First-principles data

Compound  Symmetry  Case  Theory  Remark  Result
Hf7ZrO16  P-1  F on O's site, site 2i at 0.24 0.95 0.36  r2SCAN with HSE06 band edges  further charges may be stable  300 K emission peak width (FWHM) for capture of a VBM hole by the 0 charge state 0.61 eV
ordered In0.5Al0.5N  Pmc21  N on the In site  r2SCAN with HSE06 band edges  -  luminescence band width at 300 K for capture of an electron by the defect with charge +1 0.50 eV
t-LaVO4  -  O interstitial  r2SCAN with HSE06 band edges  -  300 K emission peak width (FWHM) for capture of a VBM hole by the -2 charge state 0.72 eV
ordered Ga0.5Al0.5Sb  I-42d  O substituting for Sb  r2SCAN+rVV10 with HSE06 band edges  further charges may be stable  luminescence band width at 300 K for capture of an electron by the defect with charge +1 0.33 eV
sphalerite ZnSe  -  W substituting for Zn  r2SCAN with HSE06 band edges  -  300 K emission peak width (FWHM) for capture of a VBM hole by the +1 charge state 0.36 eV
BaP4Te2  Pnma  O substituting for P, direct coordinates 0.1 0.25 0.67, Wyckoff symbol 4c  r2SCAN+rVV10 with HSE06 band edges  further charges may be stable  luminescence band width at 300 K for capture of an electron by the defect with charge +1 0.37 eV
SrS3  Aea2  interstitial H  r2SCAN+rVV10 with HSE06 band edges  -  luminescence band width at 300 K for capture of an electron by the defect with charge 0 0.41 eV
ordered Mg0.25Cd0.5Zn0.25Se  I-4  Ni substituting for Mg  r2SCAN+rVV10 with HSE06 band edges  -  luminescence band width at 300 K for capture of an electron by the defect with charge +1 0.28 eV
SrSnO3  Cmcm  O interstitial  r2SCAN with HSE06 band edges  further charges may be stable  luminescence band width at 300 K for capture of an electron by the defect with charge +1 0.59 eV
ordered Mg0.5Hg0.25Cd0.25S  I-42m  Hg vacancy  r2SCAN with HSE06 band edges  further charges may be stable  luminescence band width at 300 K for capture of an electron by the defect with charge -1 0.43 eV
SiSe2  P21/c  Mn on Si's site, site 4e at 0.34 0.15 0.72  r2SCAN+rVV10 with HSE06 band edges  -  luminescence band width at 300 K for capture of an electron by the defect with charge 0 0.33 eV
Mg2P2Se6  R-3  Cl on Se's site  r2SCAN+rVV10 with HSE06 band edges  -  luminescence band width at 300 K for capture of an electron by the defect with charge 0 0.47 eV
ZrW2O8  P213  interstitial H  r2SCAN with HSE06 band edges  -  300 K emission peak width (FWHM) for capture of a VBM hole by the 0 charge state 0.68 eV
Sr2ScGaO5  Ima2  N substituting for O, Wyckoff position 4b at (0.25, 0.66, 0.34)  r2SCAN with HSE06 band edges  -  luminescence band width at 300 K for capture of an electron by the defect with charge 0 0.63 eV
CaF2  Fm-3m  Li on Ca's site  r2SCAN with HSE06 band edges  -  luminescence band width at 300 K for capture of an electron by the defect with charge 0 1.06 eV
MgS  F-43m  Pr substituting for Mg  r2SCAN with HSE06 band edges  further charges may be stable  300 K emission peak width (FWHM) for capture of a VBM hole by the 0 charge state 0.43 eV
B6As  R-3m  Te on As's site  r2SCAN with HSE06 band edges  further charges may be stable  300 K emission peak width (FWHM) for capture of a VBM hole by the 0 charge state 0.31 eV
BaPd(SO4)2  C2/m  F substituting for O, 4i site at (0.36, 0, 0.03)  r2SCAN with HSE06 band edges  -  300 K emission peak width (FWHM) for capture of a VBM hole by the 0 charge state 0.58 eV
CaLu2O4  Pnma  Zr substituting for Lu, direct coordinates 0.08 0.25 0.89, Wyckoff symbol 4c  r2SCAN with HSE06 band edges  further charges may be stable  300 K emission peak width (FWHM) for capture of a VBM hole by the 0 charge state 0.66 eV
orthorhombic GeS2  -  F substituting for S, Wyckoff position 16b at (0.09, 0.27, 0.41)  r2SCAN+rVV10 with HSE06 band edges  -  300 K emission peak width (FWHM) for capture of a VBM hole by the 0 charge state 0.54 eV
SnF4  I4/mmm  O on F's site, site 4c at 0 0.5 0  r2SCAN+rVV10 with HSE06 band edges  further charges may be stable  300 K emission peak width (FWHM) for capture of a VBM hole by the -1 charge state 0.75 eV
α-SrCN2  -  P substituting for N, direct coordinates 0.42 0.25 0.32, Wyckoff symbol 4c  r2SCAN with HSE06 band edges  further charges may be stable  luminescence band width at 300 K for capture of an electron by the defect with charge +1 0.57 eV
Rb2Na3ReO6  C2/m  Ba substituting for Rb  r2SCAN with HSE06 band edges  further charges may be stable  300 K emission peak width (FWHM) for capture of a VBM hole by the 0 charge state 0.62 eV
Sr3WN4  Pmn21  Li substituting for Sr, on the 2a site, fractional coordinates 0, 0.14, 0  r2SCAN with HSE06 band edges  further charges may be stable  luminescence band width at 300 K for capture of an electron by the defect with charge 0 0.38 eV
MgSnN2  I-42d  Al substituting for Sn  r2SCAN with HSE06 band edges  further charges may be stable  luminescence band width at 300 K for capture of an electron by the defect with charge 0 0.44 eV
hexagonal La2O3  P-3m1  O vacancy, site 2d at 1/3 2/3 0.65  HSE06  further charges may be stable  300 K emission peak width (FWHM) for capture of a VBM hole by the +1 charge state 0.62 eV
Sr2ZnP2  Ibam  C on P's site  r2SCAN+rVV10 with HSE06 band edges  -  300 K emission peak width (FWHM) for capture of a VBM hole by the -1 charge state 0.32 eV
HgZn2S3  Fdd2  vanadium substituting for Zn, on the 8a site, fractional coordinates 0, 0, 1.0  r2SCAN with HSE06 band edges  -  luminescence band width at 300 K for capture of an electron by the defect with charge +2 0.34 eV
Na3Tm2InSe6  C2/m  Mn substituting for In  r2SCAN+rVV10 with HSE06 band edges  -  luminescence band width at 300 K for capture of an electron by the defect with charge 0 0.40 eV
SrTiSiO5  C2/c  Al substituting for Si  r2SCAN with HSE06 band edges  -  luminescence band width at 300 K for capture of an electron by the defect with charge 0 0.79 eV
antifluorite K2Te  -  F substituting for Te  r2SCAN+rVV10 with HSE06 band edges  -  300 K emission peak width (FWHM) for capture of a VBM hole by the 0 charge state 0.39 eV
Mg2ZnP2  P3m1  P on the Zn site  r2SCAN with HSE06 band edges  -  300 K emission peak width (FWHM) for capture of a VBM hole by the -2 charge state 0.37 eV